Computed values

We ran r2SCAN+rVV10 on RbInTe$_{2}$ (I4/mcm, #140) and found that its M$_{tot}$ is 0.00 μB per formula unit.